Computed values

Task: estimate the DFT (PBEsol) result for TiIr (Pm-3m, #221).
Answer: formation energy -0.76 eV/atom

Task: estimate the r2SCAN shifted to the HSE06 gap result for Ba3Tc2O7 (I4/mmm, #139).
Answer: refractive index at 589 nm (across c) 2.59 and refractive index at 589 nm (along c) 2.46

Task: estimate the r2SCAN meta-GGA result for Li4MgSeO6 (C2, #5).
Answer: r2SCAN gap without the coupling 3.42 eV

Q: What does PBEsol+D3(BJ) give for anticotunnite lithium oxide (uniaxial [001] strain of +1.5%) (remark: doubtful: the differences between the cells may be largely numerical noise or rounding)?
A: The mean electron effective mass is 0.75 m_e.

Task: estimate the r2SCAN meta-GGA result for ScZrAs2 (P4/mmm).
Answer: colour CIELAB (L*) 67, colour CIELAB (a*) -1, colour CIELAB (b*) -2 and colour CIELAB (C*) 2

Q: What does HSE06 + spin-orbit coupling give for AgIrS2 (P21/m, #11)?
A: The undoped Seebeck coefficient with scattering by density of states (900 K) is -797 μV/K.

Task: estimate the r2SCAN meta-GGA result for La6BO6N3 (Cmcm, #63).
Answer: shear modulus 57.8 GPa, Young's modulus 152 GPa, Poisson ratio 0.31, density 6.48 g/cm³, hydrostatic bulk modulus 136 GPa and universal anisotropy index 0.69
Experimentally, it has a density of 6.437 g/cm³ (orthorhombic, calculated from X-ray cell).

Q: What does r2SCAN meta-GGA give for the neutral Nb vacancy (V_Nb) in A15 Nb3Te (μ_Nb at the Nb-rich limit)?
A: The formation energy is 1.84 eV.

Task: estimate the r2SCAN+rVV10 result for the TaSe2–single-layer SnO interface.
Answer: unrelaxed work of separation 0.247 J/m², spacing 3.53 Å, work function of the contact 5.61 eV and change of vacuum level on adding the sheet -0.415 eV

Q: What does r2SCAN+rVV10 with HSE06 band edges give for Fm-3m HfN(100)/R-3m CuInO2(01-12) (remark: this method failed a lab check: a barrier's change between two metals on one substrate)?
A: The electron barrier is -0.22 eV and the hole barrier is 1.91 eV.

Task: estimate the r2SCAN meta-GGA result for La2Ir3CuGe4 (P-4m2, #115).
Answer: width of hyperbolic range 0.00 eV and mean interband ε2 from 800 to 2500 nm 44

Q: What does MS2 give for LiCuGa2Se4 (I-42m, #121) (lattice fixed to that of LiCuAl2Se4)?
A: The computed smallest direct gap is 0.876 eV.

Task: estimate the r2SCAN+rVV10 result for amorphous Si44Al33Ca23 oxynitride with 50% N (remark: a learned potential made the glass).
Answer: density 2.96 g/cm³

Task: estimate the SCAN+rVV10 result for SrCoNiP2 (F222, #22) (F222 ordering).
Answer: density of states within about 0.4 eV of the Fermi level 0.563 states/eV per atom, spin polarisation near the Fermi level 2.05 % and largest spin moment on one atom 0.987 μB

Q: What does r2SCAN meta-GGA give for Ca2LaSnO (P4/mmm)?
A: The volume is 23.8 Å³/atom.

Task: estimate the r2SCAN meta-GGA result for SrRu4As12 (Im-3).
Answer: volume 18.4 Å³/atom

Task: estimate the r2SCAN meta-GGA result for La2Au5Zn5 (Pmmm, #47).
Answer: electrons per atom (filled shells, La 5d) 2.6, band centre from the Fermi level (filled shells, La 5d) -2.54 eV, electrons per atom (filled shells, La 4f) 0.2, band centre from the Fermi level (filled shells, La 4f) -2.45 eV, electrons per atom (filled shells, Au 5d) 9.7 and band centre from the Fermi level (filled shells, Au 5d) -4.99 eV

Q: What does r2SCAN meta-GGA give for CrB-type NdGa?
A: The electrons per atom (filled shells, Nd 5d) is 2.0, the band centre from the Fermi level (filled shells, Nd 5d) is -1.32 eV, the electrons per atom (filled shells, Ga 4s) is 1.1, the band centre from the Fermi level (filled shells, Ga 4s) is -5.90 eV, the electrons per atom (filled shells, Ga 4p) is 2.3 and the band centre from the Fermi level (filled shells, Ga 4p) is -1.50 eV.

Task: estimate the r2SCAN+rVV10 result for Ba3Sr3As4P2 (P-62m, #189) (at a temperature of 300 K).
Answer: median free path (heat carriers) 27 nm, median speed (heat carriers) 2.0 km/s and median lifetime (heat carriers) 11 ps

Q: What does r2SCAN meta-GGA give for BaPt2Sb2 (C2/m, #12)?
A: The formation energy is -0.90 eV/atom.

Task: estimate the r2SCAN+rVV10 result for Se61As25Sb14 glass (remark: a learned potential made the glass).
Answer: density 4.67 g/cm³

Task: estimate the r2SCAN+rVV10 result for NH4SmHP3O10 (P-1).
Answer: mean Bader basin volume (N) 14.9 Å³, mean Bader basin volume (H) 2.4 Å³, mean Bader basin volume (Sm) 14.6 Å³, mean Bader basin volume (P) 2.8 Å³ and mean Bader basin volume (O) 15.8 Å³

Q: What does r2SCAN meta-GGA give for VWRhIr (I-4m2, #119)?
A: The shear modulus is 147 GPa, the Young's modulus is 380 GPa, the Poisson ratio is 0.29, the density is 15.6 g/cm³, the hydrostatic bulk modulus is 308 GPa and the universal anisotropy index is 1.1.

Q: What does DD-RSH-CAM give for the As vacancy (V_As) in NaW2O5(AsO4) (P212121, #19)?
A: The transition level above valence band (+1/0) is 1.61 eV, the transition level below conduction band (+1/0) is 3.07 eV, the transition level above valence band (0/-1) is 2.51 eV, the transition level below conduction band (0/-1) is 2.18 eV, the transition level above valence band (-1/-2) is 3.33 eV and the transition level below conduction band (-1/-2) is 1.36 eV.